DFT results

GdScVB6 (space group Pmma) / PBE / shear modulus: 191 GPa / Young's modulus: 434 GPa
RbLaTiO4 (space group P4/nmm) / r2SCAN+rVV10 / shear modulus: 45 GPa / Young's modulus: 116 GPa
TbVB4 (space group Cmmm) / PBE / shear modulus: 191.3 GPa / Young's modulus: 440 GPa
Na2TlYO4 (space group P2/m) / r2SCAN / shear modulus: 48 GPa / Young's modulus: 123 GPa